Simulation summary

According to LDA, Sn4SiGe3 in No. 156 (remark: doubtful: it includes the strain energy of another functional's geometry) has a ΔEf of 0.1 eV per atom.
At the r²SCAN+rVV10 level, TlAgTeBr6 in No. 149 shows a formation energy relative to the convex hull of 51 meV/atom, a cohesive energy Ec of 2.38 eV per atom, a crystallographic density Dx of 4.94 g cm⁻³ and an energy of formation including the spin-orbit interaction of -0.476 eV per atom.